{"compound": "Ga3CuCa2Ge4", "space_group": "P-4m2, tetragonal", "method": "r2SCAN meta-GGA", "electrons per atom (filled shells, Ge 4s)": 1.4, "band centre from the Fermi level (filled shells, Ge 4s) [eV]": -8.72, "electrons per atom (filled shells, Ge 4p)": 3.1, "band centre from the Fermi level (filled shells, Ge 4p) [eV]": -3.58}
{"compound": "Pb2Cl3F", "space_group": "C2/m", "method": "r²SCAN+rVV10", "electrons per atom (filled shells, F 2p)": 5.6, "band centre from the valence band top (filled shells, F 2p) [eV]": -3.12}
{"compound": "YSi4B18C", "space_group": "C2/m", "method": "HSE06 hybrid DFT", "theoretical least direct gap [eV]": 2.16, "theoretical band gap with spin-orbit coupling [eV]": 2.11}
{"compound": "ordered Mg0.75Zn0.25Se", "space_group": "P-43m, cubic", "method": "r2SCAN meta-GGA", "remark": "signs depend on the cell's orientation", "second-harmonic coefficient (d14) [pm/V]": 5.52}